First-principles data

1. VCu3 intermetallic (space group Pm-3m): r²SCAN unit cell volume 50.36 Å³, number of atoms in the cell 4
2. KNbO3 (potassium niobium oxide) (space group Pm-3m): PBE unit cell volume 65.98 Å³, number of atoms in the cell 5
3. Na4TlI5 (space group Immm): PET-MAD-S 1.6 (machine-learned potential) unit cell volume (20 atoms) 707.3 Å³
4. TiVMo2N2 (titanium vanadium molybdenum nitride) (space group Amm2): HSE06 unit cell volume 138.6 Å³, number of formula units Z 2
5. BaSr2Ca2O5 (space group C2/m): TM unit cell volume 333.3 Å³, number of atoms in the cell 20
6. CuMnVI6 (copper manganese vanadium iodide) (space group P-1): r²SCAN+U+rVV10 unit cell volume 611.6 Å³, number of formula units Z 2, volume per atom 33.98 Å³
7. RbVF3 (space group Pm-3m): r²SCAN+U unit cell volume 73.45 Å³, number of formula units Z 1, volume per atom 14.69 Å³
8. Na2LiF3 (sodium lithium fluoride) (space group P-3m1): PET-OMAD-S (machine-learned potential) unit cell volume 66.06 Å³, number of formula units Z 1